Calculated properties

HIrS2 (space group Pmn21) | r2SCAN+D3(BJ) | unit cell volume: 125.8 Å³ | number of formula units Z: 2
CdInEuSb$_2$ (space group P3m1, trigonal) | PBEsol | unit cell volume (Z = 1): 145.9 Å³
Ga$_2$Pt$_3$Mg$_3$ (space group P6$_3$/mcm, hexagonal) | r2SCAN | unit cell volume (16 atoms): 265.8 Å³
ScBN$_2$ (space group P3m1, trigonal) | MACE-MPA-0 (machine-learned potential) | unit cell volume: 39.90 Å³ | number of formula units Z: 1
ZnCdMgO$_3$ (space group Cm, monoclinic) | PBEsol | unit cell volume: 314.8 Å³ | number of atoms in the cell: 24
Mo$_2$WNb (space group Fm$\bar{3}$m, cubic) | PBEsol | unit cell volume (16 atoms): 253.9 Å³
BeReZr (space group Pnma, orthorhombic) | r2SCAN | unit cell volume (Z = 4): 179.4 Å³
YHPo (space group P-6m2) | r2SCAN | unit cell volume: 62.61 Å³ | number of formula units Z: 1 | volume per atom: 20.87 Å³
Sr6AlFeO2 (space group Fm-3m) | BEEF-vdW (remark: doubtful) | unit cell volume (40 atoms): 1121 Å³ | volume per atom: 28.03 Å³
BiAuLi$_2$ (space group F$\bar{4}$3m, cubic) | PBEsol | unit cell volume (Z = 4): 301.3 Å³
Ti2N2O (space group Cmc21) | HSE06 | unit cell volume (20 atoms): 324.0 Å³
Ba4Ru4As3P (space group I4mm) | PBEsol | unit cell volume (24 atoms): 655.9 Å³
Ba2ZnB2O6 (space group R-3m) | r2SCAN | unit cell volume (hexagonal axes, Z = 3): 412.5 Å³
Al$_4$Ba (space group I4/mmm, tetragonal) | PBEsol | unit cell volume (10 atoms): 229.2 Å³
LaPb$_2$Cl$_2$F$_5$ (space group I4/mmm, tetragonal) | r2SCAN+rVV10 | unit cell volume (20 atoms): 335.8 Å³ | volume per atom: 16.79 Å³
Bi$_2$LaLi$_2$K (space group P$\bar{3}$m1, trigonal) | HSE06 | unit cell volume (Z = 1): 183.6 Å³
RbKBaSrBr6 (space group R3) | LDA (remark: doubtful: it relaxed to a cell whose proportions differ from the given one's by over 8%) | unit cell volume (hexagonal axes): 1072 Å³ | number of formula units Z: 3 | volume per atom: 35.73 Å³
Sr2Fe(CN)2 (space group Ibam) | r2SCAN | unit cell volume: 399.8 Å³ | number of atoms in the cell: 28 | volume per atom: 14.28 Å³
K2CdCl2Br2 (space group I4/mmm) | SCAN | unit cell volume: 438.5 Å³ | number of formula units Z: 2
Hg$_2$Mg$_2$TeSe$_3$ (space group Fmm2, orthorhombic) | B3LYP+SOC | unit cell volume (32 atoms): 978.8 Å³ | volume per atom: 30.59 Å³
MoZrN$_2$ (space group P$\bar{6}$m2, hexagonal) | PET-OMat-S (machine-learned potential) | unit cell volume (4 atoms): 43.78 Å³
SiGe$_3$ (space group P3m1, trigonal) | r2SCAN | unit cell volume: 176.4 Å³ | number of formula units Z: 2
Ba2In5Al2Ga (space group P-4m2) | PET-OMAD-S (machine-learned potential) | unit cell volume: 265.9 Å³ | number of atoms in the cell: 10
antifluorite K2O (space group Fm-3m) | LDA | unit cell volume (Z = 4): 235.9 Å³
TiMoSe4 (space group P-6m2) | PBE+D3(BJ) | unit cell volume (6 atoms): 121.5 Å³ | volume per atom: 20.26 Å³
TiHfB$_4$ (space group Immm, orthorhombic) | PBE | unit cell volume: 111.8 Å³ | number of atoms in the cell: 12
La3NbO7 (space group Cmcm) | PBE | unit cell volume (44 atoms): 667.8 Å³
Y3PdGa2 (space group P4/mmm) | HSE06 | unit cell volume: 134.7 Å³ | number of formula units Z: 1
Na7AgPd4Te8 (space group Cm) | r2SCAN+rVV10 | unit cell volume: 1046 Å³ | number of formula units Z: 2
Ta$_2$Cu$_2$P$_3$Cl$_3$ (space group Amm2, orthorhombic) | PBEsol | unit cell volume: 346.3 Å³ | number of formula units Z: 2 | volume per atom: 17.31 Å³
Au4Cd3Zn (space group P4/mmm) | r2SCAN | unit cell volume: 144.6 Å³ | number of formula units Z: 1
SnZn (space group P$\bar{6}$m2, hexagonal) | r2SCAN | unit cell volume: 44.23 Å³ | number of atoms in the cell: 2